| crystal | symmetry | case | theory | remark | result |
|---|---|---|---|---|---|
| CoMgO<sub>4</sub>Sn | Imma | - | r2SCAN+U | - | paramagnetic Curie–Weiss temperature -21 K |
| wurtz-stannite Ag<sub>2</sub>CdGeS<sub>4</sub> | - | silver monovacancy | DFT-HSE06 | further charges may be stable | transition level (1-/1+) above E<sub>v</sub> 0.15 eV; transition level (1-/1+) below E<sub>c</sub> 1.61 eV |
| CrPt<sub>2</sub>Sn<sub>4</sub> | R-3m | - | r2SCAN + spin-orbit coupling | - | orbital magnetic moment of chromium with spins along c -0.018 Bohr magnetons |
| Ti2C | Fd-3m | (110) surface, ending in TiC (out of Ti2C) over Ti2C and Ti2C | DFT-r2SCAN | - | work function Φ 3.96 eV |